DFT results

r2SCAN gives ReAg2F7 (No. 15) an E_above_hull of 4 meV per atom, a cohesive energy per atom of 3.86 eV/atom, a density of 6.36 g/cc and a formation energy with SOC of -1.906 eV/atom.
r2SCAN+rVV10 gives C7H4NO4Rh (No. 14) an E_above_hull of 318 meV per atom, a cohesive energy per atom of 5.35 eV/atom and a density of 2.33 g/cc.